Computed values

r²SCAN+D3(BJ) predicts that PdSrH4 [Immm, #71] has a volume of the conventional unit cell (Z = 2) of 144.4 Å³.
DFT (r2SCAN) gives fluorite IrO2 [Fm-3m, #225] a unit-cell volume of 119.6 Å³ and a number of formula units Z of 4.